Calculated properties

* Ga2AlPSb2 in Imm2: DFT (PBEsol) min. optical phonon freq. at Γ (imag. as negative) 50.82 cm⁻¹, direction-averaged CLTE at 300 K 4.573 ppm/K, Gruneisen gamma at 300 K 0.563, heat capacity at constant pressure (300 K) 138.00 J/(mol K), third-law entropy at 298.15 K 200.88 J/(mol K)